{"formula": "Pb6SSeTe4", "sg": "Cm", "case": "-2% biaxial strain in the (100) plane", "xc": "DFT-HSE06", "lattice constant a [Å]": 19.78, "lattice constant b [Å]": 4.409, "lattice constant c [Å]": 8.908, "density [g/cm³]": 8.185, "mean distance to the nearest neighbour [Å]": 3.051, "shortest distance from Se to its first shell of neighbours [Å]": 2.964}
{"formula": "amorphous 61HfO2·39SiO2", "xc": "r²SCAN+rVV10", "remark": "a learned potential made the glass", "harmonic heat capacity (500 K) [J/(g K)]": 0.418, "harmonic heat capacity (600 K) [J/(g K)]": 0.438}
{"formula": "NaNbOBr4", "sg": "C2", "xc": "r²SCAN+rVV10", "electron mass (along c) [m_e]": 0.54, "electron mass (along b) [m_e]": 8.3}
{"formula": "ordered CdS0.6Se0.2Te0.2", "sg": "Imm2", "xc": "DFT-PBEsol", "remark": "without LO-TO splitting", "highest zone-center phonon [cm⁻¹]": 269}